Within DFT (r2SCAN), HoCu2Ge2 (I4/mmm) is found to have an interband contribution to ε_2 at 3 eV of 13 and an interband contribution to ε_2 at 5 eV of 10.
Within DFT (r2SCAN), CaScPd6 (P4/mmm) is found to have an interband contribution to ε_2 at 3 eV of 12 and an interband contribution to ε_2 at 5 eV of 6.9.
Within DFT (r2SCAN), Hf2Al4C5 (R-3m) is found to have an interband contribution to ε_2 at 3 eV of 3.9 and an interband contribution to ε_2 at 5 eV of 8.5.
Within DFT (r2SCAN), TaNbRhAu (P4mm) is found to have an interband contribution to ε_2 at 3 eV of 22 and an interband contribution to ε_2 at 5 eV of 12.
Ca2Sn (P63/mmc) was studied in DFT (r2SCAN), where its interband contribution to ε_2 at 0.5 eV equals 0.65, its interband contribution to ε_2 at 0.75 eV equals 1.5, its interband contribution to ε_2 at 1 eV equals 3.1, its interband contribution to ε_2 at 1.25 eV equals 7.0, its interband contribution to ε_2 at 1.5 eV equals 11 and its interband contribution to ε_2 at 2 eV equals 27.
Within DFT (r2SCAN), CaCu3S3 (R-3) is found to have an interband contribution to ε_2 at 3 eV of 0.47 and an interband contribution to ε_2 at 5 eV of 5.2.
Within DFT (r2SCAN), Y4ZnAl12 (Im-3m) is found to have an interband contribution to ε_2 at 0.5 eV of 102, an interband contribution to ε_2 at 0.75 eV of 43, an interband contribution to ε_2 at 1 eV of 46, an interband contribution to ε_2 at 1.25 eV of 35, an interband contribution to ε_2 at 1.5 eV of 35 and an interband contribution to ε_2 at 2 eV of 36.
Ba2Ir2ZnSn3 (Cm) was studied in DFT (r2SCAN), where its interband contribution to ε_2 at 0.5 eV equals 69, its interband contribution to ε_2 at 0.75 eV equals 44, its interband contribution to ε_2 at 1 eV equals 25, its interband contribution to ε_2 at 1.25 eV equals 22, its interband contribution to ε_2 at 1.5 eV equals 16 and its interband contribution to ε_2 at 2 eV equals 10.
2H-AgNiO2 (P63/mmc) was studied in r2SCAN+U, where its interband contribution to ε_2 at 0.5 eV equals 35, its interband contribution to ε_2 at 0.75 eV equals 6.4, its interband contribution to ε_2 at 1 eV equals 2.4, its interband contribution to ε_2 at 1.25 eV equals 2.3, its interband contribution to ε_2 at 1.5 eV equals 4.5 and its interband contribution to ε_2 at 2 eV equals 5.1.
Within DFT (r2SCAN), Sc4Ru2PtIn (R-3m) is found to have an interband contribution to ε_2 at 3 eV of 13 and an interband contribution to ε_2 at 5 eV of 10.
BaBi2As2 (R-3m) was studied in r2SCAN+rVV10, where its interband contribution to ε_2 at 3 eV equals 16 and its interband contribution to ε_2 at 5 eV equals 6.3.
Within DFT (r2SCAN), MgRhGa (P-62m) is found to have an interband contribution to ε_2 at 0.5 eV of 78, an interband contribution to ε_2 at 0.75 eV of 57, an interband contribution to ε_2 at 1 eV of 31, an interband contribution to ε_2 at 1.25 eV of 35, an interband contribution to ε_2 at 1.5 eV of 28 and an interband contribution to ε_2 at 2 eV of 18.